Compound & Symmetry & Method & Log moment slope with log volume & Hydrostatic bulk modulus [GPa] \\
\hline
Sc4Mg & I4/mmm & r²SCAN & 0.01 & 53.1 \\
NbMnGa$_{2}$ & P4/mmm, #123 & r²SCAN & 0.66 & 130 \\
Co$_{2}$Ni$_{6}$Pt & C2/m, #12 & r²SCAN & 0.59 & 221 \\
Fe2NiRh5 & I4/mmm & r²SCAN & 1.52 & 224 \\
CaBe2Ge2-type CeNi$_{2}$As$_{2}$ & - & r²SCAN & 1.31 & 122 \\
V6Fe7 & R-3m & r²SCAN & 2.44 & 155 \\
MgHf$_{3}$Fe$_{8}$ & R3m, #160 & r²SCAN & 1.09 & 134 \\